Calculated properties

According to HSE, MgTi2(PO4)3 (R-3c) has a calculated direct band gap of 0.46 eV.

At the r²SCAN level, Sr2IrPtIn4 (Amm2) shows a DOS at E_F with SOC of 0.42 per eV per atom.

According to r²SCAN, NbRh on Ge(110) has an interfacial energy of 0.34 J/m².

At the r²SCAN level, Nd5NSe4 (P21/m) shows a ρ of 7.07 g/cm^3, a formation energy ΔE_cp relative to the most competing phases of 31 meV atom⁻¹ and a DOS at E_F of 0.37 per eV per atom.

At the r²SCAN level, CoNi6Zn (P4/mmm) shows a saturation magnetization of 0.78 T and a spin polarisation P(E_F) of -56 %.

According to r²SCAN, RuCoCu2Al5 (Imm2) has a calculated band gap of 0.00 eV.

According to r²SCAN, Sc8N5 (R-3m) has an orbital-resolved DOS at E_F for Sc 3d (eV⁻¹ per Sc atom) of 0.72 and an orbital-resolved DOS at E_F for N 2p (eV⁻¹ per N atom) of 0.029.

At the r2SCAN+rVV10 level, Tl2SrNb2O7 (C2/m) shows a distance to the convex hull of 0.0 meV atom⁻¹, a cohesive energy of 5.92 eV/atom, a ρ of 7.39 g/cm^3 and a ΔH_f (incl. SOC) of -2.551 eV/atom.

According to r²SCAN, Au5Sn7 (C2/m) has an imaginary part of the dielectric constant due to interband transitions at 0.5 eV of 145, an imaginary part of the dielectric constant due to interband transitions at 0.75 eV of 114, an imaginary part of the dielectric constant due to interband transitions at 1 eV of 87, an imaginary part of the dielectric constant due to interband transitions at 1.25 eV of 61, an imaginary part of the dielectric constant due to interband transitions at 1.5 eV of 43 and an imaginary part of the dielectric constant due to interband transitions at 2 eV of 22.

At the PBEsol+D3(BJ) level, In3Au2Sb2P3 (Cm) shows a N(E) within ~0.4 eV of E_F of 0.478 states/eV per atom.

According to r2SCAN with HSE06 band edges, the v_Ba defect in double perovskite barium yttrium tantalate (Fm-3m) (remark: further charges may be stable; The perfect crystal gains by a distortion that a defect or a carrier set off in another calculation, so it is probably unstable at 0 K, and these numbers are for the undistorted form) has a number of singly occupied orbitals in the +2 charge state of 0.00, a number of singly occupied orbitals in the -1 charge state of 1 and a number of singly occupied orbitals in the -2 charge state of 0.00.

At the HSE level, AgCuFe2Se4 (I-4) shows a largest site-resolved magnetic moment of 3.73 Bohr magnetons and a saturation magnetization of 0.00 T.

According to r2SCAN+rVV10, Fm-3m CsF(110) on R3m InGaZnO4(11-20) has an interface separation energy of 0.649 J/m², a shortest nearest-neighbour distance across the interface of 1.87 angstrom and an interface dipole potential step ΔV of -1.73 eV.

At the HSE06+SOC level, free holes in tetragonal argentic oxide shows a Seebeck coefficient S at T = 900 K and doping concentration 1e+18 cm⁻³ of 44 μV/K, a Seebeck coefficient S at T = 900 K and doping concentration 1e+19 cm⁻³ of 511 μV/K, a Seebeck coefficient S at T = 900 K and doping concentration 1e+20 cm⁻³ of 393 μV/K and a Seebeck coefficient S at T = 900 K and doping concentration 1e+21 cm⁻³ of 202 μV/K.

According to r2SCAN+D3(BJ), In6P2As3Sb (P3m1) (remark: doubtful: it includes the strain energy of another functional's geometry) has a formation enthalpy of -0.31 eV/atom.

According to revPBE+D3, EuZnGeS4 (Fddd) has a formation enthalpy of -1.03 eV/atom.